Simulation summary

1. rhombohedral SbIO₆ in R3̄, element: Sb: r²SCAN+rVV10 difference between the highest and lowest ¹²¹Sb site isomer shifts 0.00 mm/s, ¹²¹Sb Mössbauer quadrupole coupling 0.88 mm/s